First-principles data

1. GeTe (space group Pnma): GW (G₀W₀@r²SCAN) calculated minimum vertical gap between the valence and conduction bands 1.00 eV, Z$_{VBM}$ 0.77, CBM quasiparticle weight Z 0.77, calculated energy gap including spin-orbit interaction 0.63 eV, calculated smallest same-k valence-to-conduction gap with SOC 0.95 eV [experiment: GeTe (amorphous): optical gap = 0.7 eV (298 K, Tauc extrapolation, optical absorption)]
2. K$_{2}$Li$_{2}$SeTe (space group Pmc2$_{1}$): DFT (PBEsol) mean electronic dielectric constant ε$_{∞}$ 4.571, static refractive index n(0) averaged over directions 2.138
3. Ag2Ti4O9 (space group C2/m), Co on Ti's site, site 4i at 0.3 0 0.61: r²SCAN with HSE06 band edges PL band width W(300 K) for electron capture by the 0 state 0.45 eV
4. Hf3Rh4In (space group R-3m): DFT (r2SCAN) (remark: elastically unstable) mass per unit volume 12.9 g/cc
5. amorphous HfSiO4, Co on Si's site, mean over sites: hybrid DFT (HSE06) (remark: this method failed its lab check; a learned potential made the glass) (−2/−3) charge transition level above the VBM 5.60 eV, (−2/−3) charge transition level below the CBM 0.34 eV, (+1/−1) charge transition level above the VBM 1.23 eV, (+1/−1) charge transition level below the CBM 4.71 eV
6. Sr2AlGeP (space group P21/m), at 300 K: r²SCAN+rVV10 κ$_{ph}$ 2.6 W/(m·K), phonon thermal conductivity of the isotopically pure crystal 2.7 W/(m·K), κ$_{L}$ at 100 nm grain size 1.9 W/(m·K), phonon thermal diffusivity D$_{ph}$ 1.9 mm²/s, C$_{V}$ 1.36 MJ/(m³ K), anharmonic phonon line width in % of frequency (heat-capacity-weighted average) 1.5
7. Al$_{2}$CaZn$_{2}$ (space group I4/mmm): DFT (r2SCAN) ⟨ε$_{2}$^inter⟩ (800–2500 nm) 16
8. Au$_{7}$Mn (space group I4/mmm): r²SCAN+SOC MCA constant -0.58 MJ/m³, magnetocrystalline anisotropy (MCA) -0.50 meV per magnetic atom, magnetic polarization J (spin only) 0.39 T
9. tellurium-oxygen glass (33.3 at.% Te and 66.7 at.% O): r²SCAN+rVV10 (remark: a learned potential made the glass; this method failed its lab check; its conductivities tend to be low) 100 K thermal conductivity by the Allen-Feldman (AF) method 0.310 W/(m·K), 150 K thermal conductivity by the Allen-Feldman (AF) method 0.395 W/(m·K), 200 K thermal conductivity by the Allen-Feldman (AF) method 0.455 W/(m·K), 250 K thermal conductivity by the Allen-Feldman (AF) method 0.498 W/(m·K), 400 K thermal conductivity by the Allen-Feldman (AF) method 0.569 W/(m·K), 500 K thermal conductivity by the Allen-Feldman (AF) method 0.591 W/(m·K)
10. TaWMo2 (space group Immm), (010) surface, 4.5 Å film: DFT (r2SCAN) work function φ 4.6 eV
11. FeIrNiTa (space group Pmmm): r²SCAN+SOC MCA constant 1.52 MJ/m³, magnetocrystalline anisotropy (MCA) 0.51 meV per magnetic atom, magnetic anisotropy field H$_{K}$ 9.4 T, κ (magnetic hardness) 3.40, upper limit of the energy product 33 kJ/m³, magnetic polarization J (spin only) 0.41 T
12. As$_{2}$Cs$_{2}$GaK (space group Ibam): r²SCAN+rVV10 arsenic electric field gradient (V$_{zz}$) -15.9 ×10²¹ V/m², η$_{Q}$(As) 0.27, As NQCC (absolute value) 120 MHz, highest pure quadrupole resonance frequency of arsenic 60.6 MHz